{"formula": "ThCr2Si2-type LaCo2Si2", "sg": "I4/mmm", "xc": "PET-OMat-S (machine-learned potential)", "cell volume [Å³]": 161.3, "number of formula units Z": 2}
{"formula": "rock-salt aluminium nitride", "xc": "SCAN", "cell volume [Å³]": 65.31, "number of formula units Z": 4, "volume per atom [Å³]": 8.164}
{"formula": "KSbF5", "sg": "No. 1", "xc": "r2SCAN+rVV10", "cell volume [Å³]": 226.7, "number of atoms in the cell": 14}
{"formula": "Fe2Co3Ga", "sg": "No. 10", "xc": "DFT (r2SCAN)", "cell volume [Å³]": 68.75, "number of atoms in the cell": 6}
{"formula": "Na3LiSr2Se4", "sg": "Cm", "xc": "r2SCAN+rVV10", "cell volume [Å³]": 527.9, "number of formula units Z": 2}
{"formula": "CsCdAuS2", "sg": "No. 67", "xc": "r2SCANh", "cell volume [Å³]": 575.2, "number of atoms in the cell": 20}
{"formula": "Cs3ZnCl5", "sg": "No. 140", "xc": "r2SCAN+rVV10", "cell volume [Å³]": 1191, "number of formula units Z": 4}
{"formula": "Zn3HgS3Te", "sg": "No. 38", "xc": "DFT-PBEsol", "cell volume [Å³]": 363.2, "number of formula units Z": 2}